When orthorhombic B4MoTa (No. 71) is calculated with DFT (r2SCAN), the bulk modulus B0 is 316 GPa. When Zn2Cd2S2SeTe (C2) (1 + 1 superlattice) is calculated with DD-RSH-CAM, the median energy of optical transitions is 6.409 eV. When cubic Be17Ca12O29 (No. 216) (at 300 K) is calculated with DFT (r2SCAN), the 50% quantile of the κL-weighted phonon frequency distribution for a 100 nm grain size is 79 1/cm and the 90% quantile of the κL-weighted phonon frequency distribution for a 100 nm grain size is 174 1/cm. We ran DFT (r2SCAN) on BiSc6O12 (R-3) and found that its logarithmic volume derivative of the magnetic moment is 0.14 and its bulk modulus is 156 GPa. We ran hybrid DFT (HSE06) on monoclinic C3Cs4O11U (No. 15) and found that its theoretical Eg^dir is 4.18 eV, its theoretical band-gap energy (incl. SOC) is 3.99 eV and its theoretical direct gap Eg,dir with spin-orbit coupling included is 3.99 eV. When the (110) surface plane of monoclinic ordered Ta0.6Nb0.4W (No. 10) (9.5 Å film) is calculated with optPBE-vdW (remark: doubtful: it includes the strain energy of another functional's geometry), the surface energy γ is 3.2 J/m^2. We ran MACE-MPA-0 (machine-learned potential) on cubic CuIrMgSc (No. 216) and found that its Hill shear modulus is 35.66 GPa, its aggregate Young's modulus Y (VRH) is 96.92 GPa, its elastic stiffness coefficient c11 is 133.3 GPa, its elastic stiffness coefficient c12 is 105.2 GPa, its elastic stiffness coefficient c44 is 65.23 GPa and its isotropic Poisson ratio (VRH) is 0.359. When cubic AlBa2PaS6 (No. 225) is calculated with r2SCAN with spin–orbit coupling, the SO split-off energy is 0.046 eV, the SOC-induced valence-band spin splitting is 0.00 meV, the valence-band spin-splitting coefficient α is 0.00 eV Å, the conduction-band spin splitting Δc is 0.00 meV and the conduction band spin splitting parameter αc is 0.00 eV Å. We ran r2SCAN+rVV10 on MgCd4Te5 (I-4m2) and found that its pressure coefficient of the highest-frequency mode is 7.5 cm-1/GPa, its mode Grüneisen parameter of the highest-frequency phonon is 1.15, its lowest mode gamma of vibrations at 50 cm-1 or higher is 1.15 and its bulk modulus B is 42 GPa. We ran r2SCAN+U on the (0001) surface plane of trigonal BiCoO6Se (No. 163) (terminated by a half-occupied layer of Bi over 3 O) and found that its outward displacement of the outermost Bi atoms relative to the slab centre is -0.40 Å. We ran r2SCAN+rVV10 shifted to the HSE06 gap on monoclinic AsH9N2O4 (No. 14) and found that its direct-transition absorption onset at α = 1 × 10⁴ cm⁻¹ is 6.70 eV, its theoretical E_onset − Eg is 0.60 eV, its direct-transition absorption onset at α = 10 × 10⁴ cm⁻¹ is 7.18 eV, its direct-transition absorption coefficient α(589 nm) is 0.00 per μm and its theoretical maximum power conversion efficiency of a 0.5 μm thick solar cell from direct absorption is 0.0 %. We ran r2SCAN+rVV10 shifted to the HSE06 gap on triclinic C13H11ClF2N2O3 (No. 2) and found that its principal index of refraction at λ = 589 nm with vibration direction 40° from c is 1.52, its index of refraction at 32° to the a-axis for a wavelength of 589 nm is 1.79 and its principal index of refraction at λ = 589 nm with vibration direction 55° from c is 2.09. We ran r2SCAN+rVV10 on anorpiment (As2S3) and found that its energy above the convex hull is 6 meV per atom, its cohesive energy (E_coh) is 3.24 eV per atom and its ρ is 3.31 g cm⁻³. In experiments on As2S3 (phase not stated), the cohesive energy is 3.32 eV per atom (heats of formation) and the density is 3.5 g/cm³. When rhombohedral Cu3S3SeV (No. 160) is calculated with DFT (r2SCAN), the magnitude of CQ(S) is 3.95 MHz and the highest NQR transition frequency for S is 1.97 MHz. When 2H-MoTe2 (P63/mmc) is calculated with r2SCAN+rVV10, the K/G is 1.34, the longitudinal sound velocity is 3.23 km s⁻¹, the S-wave velocity VS is 1.98 km s⁻¹, the average acoustic velocity is 2.18 km s⁻¹, the Debye temperature TD is 220 K and the κ_min is 0.46 W/m-K. We ran DFT (r2SCAN) on monoclinic AsHK (No. 12) and found that its EFG tensor eigenvalue Vzz for K is 1.64 ×10²¹ V/m², its EFG asymmetry parameter η at the K site is 0.13, its magnitude of CQ(K) is 2.39 MHz, its highest NQR transition frequency for K is 1.20 MHz, its EFG tensor eigenvalue Vzz for As is -36.2 ×10²¹ V/m² and its EFG asymmetry parameter η at the As site is 0.36. We ran DFT (PBEsol) on LaLuV2O8 (I-4m2) (-0.5% biaxial strain in the (001) plane) and found that its lowest Γ-point phonon frequency excluding acoustic modes (imaginary reported as negative) is 62.78 1/cm, its mean clamped-ion dielectric constant is 4.411, its directionally averaged long-wavelength refractive index is 2.100 and its birefringence Δn (ne − no) is 0.206. We ran r2SCAN+rVV10 on triclinic C12H11N5O6S (No. 2) and found that its energy above the convex hull is 326 meV per atom, its cohesive energy (E_coh) is 4.89 eV per atom and its ρ is 1.75 g cm⁻³. We ran r2SCAN+rVV10 on Fm-3m CdF2(111) on Fm-3m Na2Te(111) and found that its work of separation is 0.436 J/m^2, its shortest distance across the interface is 2.20 Å and its interface dipole Δ is 0.885 eV. When monoclinic GaIrLa2 (No. 11) is calculated with DFT (r2SCAN), the interband ε2 at 3 eV is 15 and the interband ε2 at 5 eV is 7.8. We ran r2SCAN+U on HgNiF6 (R-3) and found that its elastic constant C11 is 56.8 GPa, its elastic constant C12 is 18.6 GPa, its elastic constant C13 is 31.7 GPa, its elastic constant C33 is 70.4 GPa, its elastic constant C44 is 25.1 GPa and its elastic constant C14 is -10.1 GPa. When triclinic Ba7CoCu4La16O40Pt4 (No. 1) is calculated with r2SCAN+U, the Debye average elastic wave velocity (vm) is 2.89 km s⁻¹, the maximum speed of sound in any direction is 5.49 km s⁻¹, the minimum acoustic velocity v_min over all propagation directions is 2.13 km s⁻¹, the polycrystalline acoustic impedance is 36.4 MRayl and the Cahill's glass limit of the phonon thermal conductivity at room temperature is 0.82 W/m-K. We ran WC on tetragonal ordered Na0.5Li1.5O (No. 115) and found that its theoretical lowest direct band-gap energy E_dir is 3.862 eV. When Rh(001) on Li2O(111) (antifluorite structure) is calculated with r2SCAN+rVV10, the equilibrium interfacial distance d0 is 1.97 Å.